Simulation summary

We ran r²SCAN on SrCaRh2In4 [Amm2] and found that its bulk modulus B is 63 GPa.

We ran r²SCAN+DMFT at 600 K on Cu2NiSiO5 [C2/m] (double counting: following, kelvin: 600) and found that its spectral weight on magnetic ions normalised to the total at the poorer edge of the DMFT energy gap, assigned 0 if there is no gap or a broad band sets it is 46 %.

When SrRhGe3 [I4mm] is calculated with r²SCAN, the SC gap is 0.087 meV, the London length λL is 56 nm, the ξ is 1100 nm, the electronic specific heat coefficient γ including electron-phonon enhancement is 5.8 mJ/(K² mol of formula units), the N_↑(EF) + N_↓(EF) is 0.34 per eV per atom and the Drude plasma frequency is 4.2 eV.

When RhZn2In [I4/mmm] is calculated with r²SCAN, the ε″ (interband, 3 eV) is 17 and the ε″ (interband, 5 eV) is 13.

When an IrO2 (110) contact to 1L-ZrNCl is calculated with r²SCAN+rVV10 with HSE06 band edges (remark: this method failed a lab check: a barrier's change between two contacts, against spectra), the n-SBH is 1.25 eV and the p-SBH is 1.631 eV.

When amorphous Sb10Te82Se8 is calculated with r²SCAN with HSE06's shift (remark: a learned potential made the glass), the optical constant n at 1550 nm is 5.049.

We ran HSE on HgP [C2/m] and found that its computed energy gap is 0.80 eV.

We ran r²SCAN on NbMn4Ga2C3 [R-3m] and found that its maximum on-site magnetic moment is 2.43 μB, its magnetization is 0.07 T, its magnitude of the spin polarisation P at the Fermi energy is 10 % and its energy of the lowest non-ferromagnetic order relative to the ferromagnetic state is -26 meV per magnetic atom.

We ran DFT-LDA on Ca6Se3Te2S [C2/m] and found that its directional harmonic mean hole mass ⟨1/mh*⟩⁻¹ is 0.381 m₀, its VRH shear modulus G is 35.53 GPa, its Young's modulus E in the Hill approximation is 87.05 GPa, its highest zone-center phonon frequency of the computed cell is 264.9 cm-1, its polycrystalline Poisson's ratio ν (Hill average) is 0.225 and its vL (polycrystal) is 4.960 km s⁻¹.

When Ni8Al2P [Immm] (+2.4% uniaxial strain along [100]) is calculated with GGA-PBEsol, the average DOS within approximately ±0.4 eV of the Fermi level is 0.754 states/eV per atom, the strain-induced change in total energy is 5.489 meV/atom and the axial stress under uniaxial loading (tensile positive) is 6.644 GPa.

We ran r²SCAN+rVV10 on Sn3WO6 [C2/c] and found that its D_calc is 6.54 g/cm³, its ΔE vs. competing phases is 160 meV/atom and its cohesive energy of the solid is 5.26 eV per atom.

When Hf2N2Se [Immm] is calculated with GGA-PBEsol, the bulk modulus B is 137 GPa.

When Ba2BiSbS5 [Cmc21] is calculated with r²SCAN+SOC (remark: The undoped crystal's own electrons and holes change the coefficient by 10 μV/K or more up to 10²⁰ per cm³ at 300 K, up to 10²⁰ at 600 K and up to 10²⁰ at 900 K, and the second set's often at heavier doping and lower temperature too. Those values hang on the gap, and on giving electrons and holes the same relaxation time. r2SCAN can close a real gap. HSE06 gives these bands a gap of 0.22 eV), the S_undoped(300 K) is 25 uV/K, the S_undoped(600 K) is 26 uV/K and the S_undoped(900 K) is 27 uV/K.

We ran r²SCAN+rVV10 on BaMg2Bi2 [P-3m1] (at 600 K) and found that its phonon thermal conductivity along the a axis is 3.1 W m-1 K-1, its κ_lat (b axis) is 3.1 W m-1 K-1 and its κL,c is 2.9 W m-1 K-1.

When Co3CuAl2 [P3m1] (at 4.5 GPa) is calculated with optB86b-vdW (remark: doubtful), the average DOS within approximately ±0.2 eV of the Fermi level is 0.971 states/eV per atom, the spin polarisation in the vicinity of the Fermi level is -16.97 % and the largest atomic spin magnetic moment is 1.099 μB.

When Ca2CuO3 [Immm] is calculated with revPBE+D3, the G (polycrystalline average) is 67.4 GPa, the tensile modulus (isotropic) is 170 GPa, the ν_iso is 0.257, the elastic stiffness constant C11 is 180 GPa, the elastic stiffness constant C12 is 32.3 GPa and the elastic stiffness constant C13 is 43.0 GPa.